Q: What does r2SCAN+U give for Co2V2O7 (P21/c)?
A: The average volume of cobalt atoms by Bader partitioning is 8.9 Å³, the average volume of vanadium atoms by Bader partitioning is 7.5 Å³ and the average volume of oxygen atoms by Bader partitioning is 13.7 Å³.

Task: estimate the r2SCAN+rVV10 result for RaAl₂(CO₃)₂(OH)₄·3H₂O (#2).
Answer: average volume of radium atoms by Bader partitioning 27.2 Å³, average volume of aluminum atoms by Bader partitioning 3.2 Å³, average volume of hydrogen atoms by Bader partitioning 1.8 Å³, average volume of carbon atoms by Bader partitioning 3.0 Å³ and average volume of oxygen atoms by Bader partitioning 14.9 Å³

Task: estimate the r2SCAN+rVV10 result for Cs3CePu2Te6 (C2/m).
Answer: average volume of cesium atoms by Bader partitioning 40.8 Å³, average volume of cerium atoms by Bader partitioning 23.2 Å³, average volume of plutonium atoms by Bader partitioning 23.9 Å³ and average volume of tellurium atoms by Bader partitioning 50.2 Å³

Q: What does r2SCAN give for GaAl(PO4)2 (C2)?
A: The average volume of gallium atoms by Bader partitioning is 8.7 Å³, the average volume of aluminum atoms by Bader partitioning is 3.5 Å³, the average volume of phosphorus atoms by Bader partitioning is 2.7 Å³ and the average volume of oxygen atoms by Bader partitioning is 18.6 Å³.

Q: What does r2SCAN give for W₂AlSi (#99)?
A: The average volume of tungsten atoms by Bader partitioning is 18.4 Å³, the average volume of aluminum atoms by Bader partitioning is 5.8 Å³ and the average volume of silicon atoms by Bader partitioning is 15.6 Å³.

Task: estimate the r2SCAN result for Sc₃Ni₇B₂ (#194).
Answer: average volume of scandium atoms by Bader partitioning 10.7 Å³, average volume of nickel atoms by Bader partitioning 13.6 Å³ and average volume of boron atoms by Bader partitioning 7.8 Å³

Q: What does r2SCAN give for YNiGa2Al4 (P4/mmm)?
A: The average volume of yttrium atoms by Bader partitioning is 16.6 Å³, the average volume of nickel atoms by Bader partitioning is 29.8 Å³, the average volume of gallium atoms by Bader partitioning is 27.2 Å³ and the average volume of aluminum atoms by Bader partitioning is 9.1 Å³.

Q: What does r2SCAN give for ScPd₆Cu (#225)?
A: The average volume of scandium atoms by Bader partitioning is 9.6 Å³, the average volume of palladium atoms by Bader partitioning is 16.4 Å³ and the average volume of copper atoms by Bader partitioning is 11.7 Å³.

Q: What does r2SCAN+rVV10 give for Ba₂ZnS₃ (#62)?
A: The average volume of barium atoms by Bader partitioning is 26.3 Å³, the average volume of zinc atoms by Bader partitioning is 13.3 Å³ and the average volume of sulfur atoms by Bader partitioning is 30.7 Å³.

Task: estimate the r2SCAN result for Mn₆ZnGe₆ (#191).
Answer: average volume of manganese atoms by Bader partitioning 11.4 Å³, average volume of zinc atoms by Bader partitioning 13.9 Å³ and average volume of germanium atoms by Bader partitioning 17.6 Å³

Task: estimate the r2SCAN result for HfTiAg (#129).
Answer: average volume of hafnium atoms by Bader partitioning 20.1 Å³, average volume of titanium atoms by Bader partitioning 14.8 Å³ and average volume of silver atoms by Bader partitioning 21.2 Å³

Q: What does r2SCAN give for HfPtGa (#189)?
A: The average volume of hafnium atoms by Bader partitioning is 13.3 Å³, the average volume of platinum atoms by Bader partitioning is 23.8 Å³ and the average volume of gallium atoms by Bader partitioning is 14.6 Å³.

Q: What does r2SCAN give for Er₃Co₁₁B₄ (#191)?
A: The average volume of erbium atoms by Bader partitioning is 14.0 Å³, the average volume of cobalt atoms by Bader partitioning is 12.1 Å³ and the average volume of boron atoms by Bader partitioning is 8.2 Å³.

Q: What does r2SCAN+rVV10 give for Ba2Cu2PuSe5 (C2/m)?
A: The average volume of barium atoms by Bader partitioning is 26.4 Å³, the average volume of copper atoms by Bader partitioning is 14.3 Å³, the average volume of plutonium atoms by Bader partitioning is 19.9 Å³ and the average volume of selenium atoms by Bader partitioning is 31.0 Å³.

Task: estimate the r2SCAN+rVV10 result for CuInI₃Br (#1).
Answer: average volume of copper atoms by Bader partitioning 16.4 Å³, average volume of indium atoms by Bader partitioning 21.3 Å³, average volume of iodine atoms by Bader partitioning 45.9 Å³ and average volume of bromine atoms by Bader partitioning 38.4 Å³

Q: What does r2SCAN give for Y6GeSe3S2 (C2/m)?
A: The average volume of yttrium atoms by Bader partitioning is 15.9 Å³, the average volume of germanium atoms by Bader partitioning is 33.2 Å³, the average volume of selenium atoms by Bader partitioning is 32.0 Å³ and the average volume of sulfur atoms by Bader partitioning is 27.9 Å³.

Q: What does r2SCAN+U+rVV10 give for Ti₃PoCl₇ (#156)?
A: The average volume of titanium atoms by Bader partitioning is 10.2 Å³, the average volume of polonium atoms by Bader partitioning is 42.5 Å³ and the average volume of chlorine atoms by Bader partitioning is 30.2 Å³.

Q: What does r2SCAN+rVV10 give for La6As2N (P21/c)?
A: The average volume of lanthanum atoms by Bader partitioning is 29.0 Å³, the average volume of arsenic atoms by Bader partitioning is 32.2 Å³ and the average volume of nitrogen atoms by Bader partitioning is 14.6 Å³.

Q: What does r2SCAN give for ordered NiAs₀.₅P₀.₅ (#14)?
A: The average volume of nickel atoms by Bader partitioning is 10.8 Å³, the average volume of arsenic atoms by Bader partitioning is 16.8 Å³ and the average volume of phosphorus atoms by Bader partitioning is 15.1 Å³.

Q: What does r2SCAN+rVV10 give for AgAl5Te8 (C2)?
A: The average volume of silver atoms by Bader partitioning is 24.4 Å³, the average volume of aluminum atoms by Bader partitioning is 8.8 Å³ and the average volume of tellurium atoms by Bader partitioning is 45.9 Å³.

Q: What does r2SCAN give for Ti₂CoIr₂CuGa₂ (#115)?
A: The average volume of titanium atoms by Bader partitioning is 9.1 Å³, the average volume of cobalt atoms by Bader partitioning is 12.6 Å³, the average volume of iridium atoms by Bader partitioning is 21.3 Å³, the average volume of copper atoms by Bader partitioning is 12.5 Å³ and the average volume of gallium atoms by Bader partitioning is 12.1 Å³.

Task: estimate the r2SCAN result for Tb3Al (Pm-3m).
Answer: average volume of terbium atoms by Bader partitioning 24.0 Å³ and average volume of aluminum atoms by Bader partitioning 35.7 Å³

Task: estimate the r2SCAN result for Sc3GaB4 (Pmmm).
Answer: average volume of scandium atoms by Bader partitioning 10.1 Å³, average volume of gallium atoms by Bader partitioning 21.2 Å³ and average volume of boron atoms by Bader partitioning 11.2 Å³